Calculated properties

NpVF₆ (Fm-3m) / r2SCAN+U shifted to the HSE06 gap / refractive index in the long-wavelength limit: 2.06 / high-frequency relative permittivity: 4.26 / refractive index at 589 nm: 1.09 / absorption threshold for vertical transitions at α = 1 μm⁻¹: 1.06 eV / calculated absorption onset relative to the band gap: 0.03 eV / absorption threshold for vertical transitions at α = 10 μm⁻¹: 1.08 eV
CuAl (Pnma) / r²SCAN / temperature coefficient of resistance (TCR) at 300 K: 0.37 % per K / electrical resistivity at 77 K: 0.94 uOhm cm / 300 K resistivity of a 8 nm line along the most conductive of the three axes: 15 uOhm cm / current-weighted electron mean free path at 300 K: 21 nm / Drude momentum relaxation time at 300 K: 16 fs / electronic thermal conductivity LσT at 300 K (Wiedemann–Franz): 120 W/(m·K)
BiSn₂Cl₇ (C2/c) / r2SCAN+rVV10 / Bader partial charge averaged over Bi sites: 1.76 e / Bader partial charge averaged over Sn sites: 1.32 e / Bader partial charge averaged over Cl sites: -0.63 e
pyrochlore Tm₂Ti₂O₇, Ti on the Tm site / r2SCAN with HSE06 band edges (remark: further charges may be stable; 4f levels left out) / (0/+1) level relative to the valence band maximum: 3.44 eV / (0/+1) level's depth below the conduction band minimum: 0.97 eV / (-3/0) level relative to the valence band maximum: 3.65 eV / (-3/0) level's depth below the conduction band minimum: 0.76 eV